We ran r²SCAN+rVV10 on GaN [P4/nmm, tetragonal] and found that its volume of the conventional unit cell (Z = 2) is 48.16 Å³.